First-principles data

## MoIr [R-3m, #166]
RPA@r2SCAN results
relative total energy (Pmma phase taken as zero): 224.4 meV atom⁻¹